DFT results

- K2Se2O5 (space group P1, #1): DFT (r2SCAN) unit-cell volume (Z = 1) 185.9 Å³
- Ti4ScN4 (space group I4/m, #87): DFT (r2SCAN) unit-cell volume (18 atoms) 196.7 Å³
- zinc-blende tin monocarbide (space group F-43m, #216): SevenNet-l3i5 (machine-learned potential) unit-cell volume 131.8 Å³, number of formula units Z 4, volume per atom 16.47 Å³
- Zr2Sc3CaN6 (space group C2/m, #12): DFT (r2SCAN) unit-cell volume 289.0 Å³, number of formula units Z 2, volume per atom 12.04 Å³
- RhRuMg2 (space group Fm-3m, #225): DFT-PBEsol unit-cell volume (16 atoms) 236.2 Å³
- MoHfCN (space group P3m1, #156): PET-OMat-S (machine-learned potential) unit-cell volume 44.85 Å³, number of atoms in the cell 4
- Ta2S5 (space group Cmmm, #65): DFT-PBE unit-cell volume 346.2 Å³, number of atoms in the cell 14
- Ti2Fe3Sb2 (space group R3m): DFT (r2SCAN) unit-cell volume (hexagonal axes) 320.0 Å³, number of formula units Z 3